First-principles data

With r²SCAN, we obtain for Sr3In2Ge2 (strontium indium germanide) in #71 a theoretical bandgap energy of 0.00 eV.
With r²SCAN, we obtain for Ca2Pt2Bi in C2/c a principal EFG component V_zz at the Ca site of 2.01 ×10²¹ V/m², a Ca quadrupolar asymmetry parameter η_Q of 0.77, a Ca NQCC (absolute value) of 1.98 MHz, a highest nuclear quadrupole resonance frequency of calcium of 0.398 MHz, a principal EFG component V_zz at the Bi site of 25.8 ×10²¹ V/m² and a Bi quadrupolar asymmetry parameter η_Q of 0.50.